Calculated properties

## tetragonal CaAu₆Ge₂ (001) surface in No. 123
RPBE results
RPBE adsorption energy of H: 0.48 eV

## P-3m1 Mg3Sb2(10-11) on I4/mmm Pr2O2Te(103)
r2SCAN+rVV10 results
work per unit area to separate the interface into two free surfaces: 1.11 J m⁻²
shortest interfacial contact distance: 1.95 angstrom
dipole-induced potential shift at the interface: 0.45 eV

## CaFeF5 in P21/c, neutral F vacancy, site 4e at 0.39 0.6 0.81, F-rich
r2SCAN+U results
change in total magnetic moment: 1 μ_B

## cubic In₃AlAs₄ in No. 215, Sn_In defect
r2SCAN+rVV10 with HSE06 band edges results
remark: further charges may be stable
(1+/0) level relative to the valence band maximum: 1.03 eV
donor ionization energy (1+/0): 0.01 eV

## NiBr₂ (0001)/BeO₂H₂ (001) interface
r2SCAN+rVV10 results
work per unit area to separate the interface into two free surfaces: 0.195 J m⁻²
shortest interfacial contact distance: 2.68 angstrom
dipole-induced potential shift at the interface: -0.0780 eV

## rhombohedral Sc₂PbHfO₆ in No. 146, on the lattice of Sc2PbTiO6
DD-r2SCANH+SOC results
calculated band-gap energy: 4.72 eV

## antifluorite K₂PtCl₆
r2SCAN + SOC results
undoped conductivity σ divided by scattering time τ at 900 K: 0.00019 ×10¹⁸ per Ω m s

## monoclinic Cm(NO₃)(OH)₂ in No. 4
r2SCAN+rVV10 results
enthalpy of formation: -1.60 eV atom⁻¹